Formula	Symmetry	Method	Cell volume V [Å³]	Number of formula units Z
Li2Mo3S4	P-1	r2SCAN	297.7	2
WS2	P63/mmc, #194	PBE+D3(BJ)	104.5	2